Crystal, Space group, System, Theory, Result
Fr₂RbF₃, Immm, -, DFT-r2SCAN, "electrons per atom (filled shells, Rb 4p) 6.0; band centre from the valence band top (filled shells, Rb 4p) -7.98 eV; electrons per atom (filled shells, F 2p) 5.8; band centre from the valence band top (filled shells, F 2p) -0.61 eV"
C₆H₅Cl₂NaO₄S, P2₁/c, "V_H defect, defect on 4e at 0.26, 0.67, 0.75, at the chemical potentials of the phases the host would decompose to", r²SCAN+rVV10 with HSE06 band edges, formation energy with Fermi level in mid gap 2.14 eV
GaV4S8, F-43m, "(110) surface, ending in S over S and V", DFT-r2SCAN, outer atoms move out from slab middle (S) 0.10 Å
Ga2TeSeS, Cc, -, r²SCAN+rVV10, bulk modulus 32 GPa